triclinic C15H20Cl2SiZr in P-1 / r²SCAN+rVV10 / distance between the nearest carbon and hydrogen atoms 1.08 Å / smallest carbon–carbon separation d_min 1.41 Å / distance between the nearest silicon and carbon atoms 1.86 Å / distance between the nearest zirconium and chlorine atoms 2.43 Å